Q: What does r²SCAN give for Sr3Ag4Sn4 [Immm]?
A: The hull distance is 73 meV atom⁻¹, the energy of cohesion is 3.13 eV/atom, the DOS at the Fermi level is 0.49 per eV per atom, the Sommerfeld constant without mass enhancement is 12.6 mJ/(mol K²), the crystal density is 6.43 g/cc and the spin-orbit-corrected formation energy per atom is -0.416 eV/atom.

Q: What does r²SCAN give for CaYRh4 [F-43m]?
A: The hull distance is 0.0 meV atom⁻¹, the energy of cohesion is 5.29 eV/atom, the DOS at the Fermi level is 0.66 per eV per atom, the Sommerfeld constant without mass enhancement is 9.36 mJ/(mol K²) and the crystal density is 8.52 g/cc.

Q: What does r²SCAN give for Sc2MoMn5B2 [P4/mbm]?
A: The hull distance is 112 meV atom⁻¹, the energy of cohesion is 4.44 eV/atom, the DOS at the Fermi level is 0.52 per eV per atom, the Sommerfeld constant without mass enhancement is 12.3 mJ/(mol K²) and the crystal density is 6.16 g/cc.

Task: estimate the r²SCAN result for ScRh2Sn [I4/mmm].
Answer: hull distance 0.0 meV atom⁻¹, energy of cohesion 5.48 eV/atom, DOS at the Fermi level 0.30 per eV per atom, Sommerfeld constant without mass enhancement 2.80 mJ/(mol K²), crystal density 9.37 g/cc and spin-orbit-corrected formation energy per atom -0.937 eV/atom

Q: What does r²SCAN+rVV10 give for AgTiTe3 [P21/m]?
A: The hull distance is 86 meV atom⁻¹, the energy of cohesion is 3.56 eV/atom, the DOS at the Fermi level is 0.35 per eV per atom, the Sommerfeld constant without mass enhancement is 4.10 mJ/(mol K²), the crystal density is 6.46 g/cc and the spin-orbit-corrected formation energy per atom is -0.438 eV/atom.

Task: estimate the r²SCAN result for LaPdPtAl2 [P4/nmm].
Answer: hull distance 0.0 meV atom⁻¹, energy of cohesion 5.25 eV/atom, DOS at the Fermi level 0.66 per eV per atom, Sommerfeld constant without mass enhancement 7.80 mJ/(mol K²), crystal density 8.38 g/cc and spin-orbit-corrected formation energy per atom -1.074 eV/atom

Task: estimate the r²SCAN result for Ti6Ge2Si [P-62m].
Answer: hull distance 0.0 meV atom⁻¹, energy of cohesion 5.21 eV/atom, DOS at the Fermi level 0.47 per eV per atom, Sommerfeld constant without mass enhancement 9.99 mJ/(mol K²) and crystal density 5.29 g/cc

Task: estimate the r²SCAN result for Ni3Bi2Se2 [C2/m].
Answer: hull distance 0.0 meV atom⁻¹, energy of cohesion 3.60 eV/atom, DOS at the Fermi level 0.31 per eV per atom, Sommerfeld constant without mass enhancement 5.18 mJ/(mol K²), crystal density 9.15 g/cc and spin-orbit-corrected formation energy per atom -0.202 eV/atom
In the lab, it shows a density of 9.21 g/cm³ (Bi2Ni3S2 type (parkerite), single crystal, X-ray density, X-ray diffraction).

Q: What does r²SCAN give for ScRu6Ge6 [P6/mmm]?
A: The hull distance is 169 meV atom⁻¹, the energy of cohesion is 5.24 eV/atom, the DOS at the Fermi level is 0.47 per eV per atom, the Sommerfeld constant without mass enhancement is 14.4 mJ/(mol K²) and the crystal density is 8.99 g/cc.

Task: estimate the r²SCAN result for NbNiAuAl [P4mm].
Answer: hull distance 80 meV atom⁻¹, energy of cohesion 4.87 eV/atom, DOS at the Fermi level 0.76 per eV per atom, Sommerfeld constant without mass enhancement 7.16 mJ/(mol K²), crystal density 10.57 g/cc and spin-orbit-corrected formation energy per atom -0.364 eV/atom

Task: estimate the r²SCAN result for Ce5Ru19P12 [P-62m].
Answer: hull distance 0.0 meV atom⁻¹, energy of cohesion 5.95 eV/atom, DOS at the Fermi level 0.55 per eV per atom, Sommerfeld constant without mass enhancement 46.8 mJ/(mol K²) and crystal density 9.21 g/cc

Task: estimate the r²SCAN result for PaFe2B6 [Immm].
Answer: hull distance 0.0 meV atom⁻¹, energy of cohesion 6.36 eV/atom, DOS at the Fermi level 0.32 per eV per atom, Sommerfeld constant without mass enhancement 6.84 mJ/(mol K²), crystal density 8.46 g/cc and spin-orbit-corrected formation energy per atom -0.482 eV/atom

Q: What does r²SCAN give for Ca2Pd6B [P4/mmm]?
A: The hull distance is 64 meV atom⁻¹, the energy of cohesion is 4.52 eV/atom, the DOS at the Fermi level is 0.20 per eV per atom, the Sommerfeld constant without mass enhancement is 4.32 mJ/(mol K²) and the crystal density is 8.36 g/cc.

Task: estimate the r²SCAN result for YPt2In3 [P6/mmm].
Answer: hull distance 231 meV atom⁻¹, energy of cohesion 4.42 eV/atom, DOS at the Fermi level 0.37 per eV per atom, Sommerfeld constant without mass enhancement 5.22 mJ/(mol K²), crystal density 10.73 g/cc and spin-orbit-corrected formation energy per atom -0.612 eV/atom

Task: estimate the r²SCAN result for LaPdPt4 [P-6m2].
Answer: hull distance 0.0 meV atom⁻¹, energy of cohesion 5.93 eV/atom, DOS at the Fermi level 0.62 per eV per atom, Sommerfeld constant without mass enhancement 8.76 mJ/(mol K²), crystal density 15.28 g/cc and spin-orbit-corrected formation energy per atom -0.787 eV/atom

Task: estimate the r²SCAN+rVV10 result for TiSbTe4 [C2/m].
Answer: hull distance 50 meV atom⁻¹, energy of cohesion 3.37 eV/atom, DOS at the Fermi level 0.52 per eV per atom, Sommerfeld constant without mass enhancement 7.38 mJ/(mol K²), crystal density 6.25 g/cc and spin-orbit-corrected formation energy per atom -0.420 eV/atom

Q: What does r²SCAN give for Hf2Co2Ir2ZnAl [P-4m2]?
A: The hull distance is 35 meV atom⁻¹, the energy of cohesion is 5.89 eV/atom, the DOS at the Fermi level is 0.25 per eV per atom, the Sommerfeld constant without mass enhancement is 4.72 mJ/(mol K²), the crystal density is 13.4 g/cc and the spin-orbit-corrected formation energy per atom is -0.707 eV/atom.

Task: estimate the r²SCAN result for HfPdAu4 [C2/m].
Answer: hull distance 46 meV atom⁻¹, energy of cohesion 4.42 eV/atom, DOS at the Fermi level 0.30 per eV per atom, Sommerfeld constant without mass enhancement 4.32 mJ/(mol K²), crystal density 17.19 g/cc and spin-orbit-corrected formation energy per atom -0.420 eV/atom

Task: estimate the r²SCAN result for W4MoCr [P4/mmm].
Answer: hull distance 86 meV atom⁻¹, energy of cohesion 6.75 eV/atom, DOS at the Fermi level 0.50 per eV per atom, Sommerfeld constant without mass enhancement 7.02 mJ/(mol K²), crystal density 16.13 g/cc and spin-orbit-corrected formation energy per atom 0.089 eV/atom

Task: estimate the r²SCAN result for SrRu4Sn6 [I-42m].
Answer: hull distance 0.0 meV atom⁻¹, energy of cohesion 4.50 eV/atom, DOS at the Fermi level 0.54 per eV per atom, Sommerfeld constant without mass enhancement 14.1 mJ/(mol K²), crystal density 8.43 g/cc and spin-orbit-corrected formation energy per atom -0.265 eV/atom

Task: estimate the r²SCAN result for La4AuIn [P21/m].
Answer: hull distance 37 meV atom⁻¹, energy of cohesion 4.12 eV/atom, DOS at the Fermi level 1.01 per eV per atom, Sommerfeld constant without mass enhancement 14.22 mJ/(mol K²), crystal density 7.58 g/cc and spin-orbit-corrected formation energy per atom -0.538 eV/atom

Q: What does r²SCAN give for BaPdCuAl5 [Imm2]?
A: The hull distance is 0.0 meV atom⁻¹, the energy of cohesion is 3.97 eV/atom, the DOS at the Fermi level is 0.29 per eV per atom, the Sommerfeld constant without mass enhancement is 5.36 mJ/(mol K²) and the crystal density is 4.76 g/cc.

Q: What does r²SCAN give for VFe2Pd9 [P4/mmm]?
A: The hull distance is 8 meV atom⁻¹, the energy of cohesion is 4.43 eV/atom, the DOS at the Fermi level is 0.59 per eV per atom, the Sommerfeld constant without mass enhancement is 16.6 mJ/(mol K²) and the crystal density is 10.74 g/cc.

Q: What does r²SCAN give for La2NiCu5 [Cmcm]?
A: The hull distance is 69 meV atom⁻¹, the energy of cohesion is 4.12 eV/atom, the DOS at the Fermi level is 0.51 per eV per atom, the Sommerfeld constant without mass enhancement is 9.68 mJ/(mol K²) and the crystal density is 7.63 g/cc.

Task: estimate the r²SCAN result for YIrCuSi2 [I-4m2].
Answer: hull distance 74 meV atom⁻¹, energy of cohesion 5.73 eV/atom, DOS at the Fermi level 0.53 per eV per atom, Sommerfeld constant without mass enhancement 6.30 mJ/(mol K²), crystal density 8.28 g/cc and spin-orbit-corrected formation energy per atom -0.826 eV/atom

Q: What does r²SCAN give for Ba5La3Ga4O16 [P1]?
A: The hull distance is 38 meV atom⁻¹, the energy of cohesion is 5.65 eV/atom, the DOS at the Fermi level is 0.43 per eV per atom, the Sommerfeld constant without mass enhancement is 28.6 mJ/(mol K²) and the crystal density is 6.13 g/cc.

Task: estimate the r²SCAN result for InAl5 [P4/mmm].
Answer: hull distance 90 meV atom⁻¹, energy of cohesion 3.30 eV/atom, DOS at the Fermi level 0.42 per eV per atom, Sommerfeld constant without mass enhancement 5.88 mJ/(mol K²) and crystal density 3.93 g/cc

Task: estimate the r²SCAN result for ScRh5Ga4 [P4/mmm].
Answer: hull distance 63 meV atom⁻¹, energy of cohesion 5.06 eV/atom, DOS at the Fermi level 0.36 per eV per atom, Sommerfeld constant without mass enhancement 8.6 mJ/(mol K²) and crystal density 9.88 g/cc

Task: estimate the r²SCAN+rVV10 result for Ra4IrI4 [C2/m].
Answer: hull distance 53 meV atom⁻¹, energy of cohesion 3.60 eV/atom, DOS at the Fermi level 0.30 per eV per atom, Sommerfeld constant without mass enhancement 6.30 mJ/(mol K²), crystal density 6.27 g/cc and spin-orbit-corrected formation energy per atom -1.339 eV/atom

Q: What does r²SCAN give for Sc8AsSe3S4 [R-3m]?
A: The hull distance is 32 meV atom⁻¹, the energy of cohesion is 5.36 eV/atom, the DOS at the Fermi level is 0.50 per eV per atom, the Sommerfeld constant without mass enhancement is 18.9 mJ/(mol K²) and the crystal density is 4.36 g/cc.

Task: estimate the r²SCAN result for Zr3BTe [Cmcm].
Answer: hull distance 0.0 meV atom⁻¹, energy of cohesion 5.91 eV/atom, DOS at the Fermi level 0.39 per eV per atom, Sommerfeld constant without mass enhancement 4.60 mJ/(mol K²), crystal density 7.00 g/cc and spin-orbit-corrected formation energy per atom -0.802 eV/atom

Task: estimate the r²SCAN result for BaScF6 [R-3m].
Answer: hull distance 129 meV atom⁻¹, energy of cohesion 5.03 eV/atom, DOS at the Fermi level 0.58 per eV per atom, Sommerfeld constant without mass enhancement 11.04 mJ/(mol K²) and crystal density 4.08 g/cc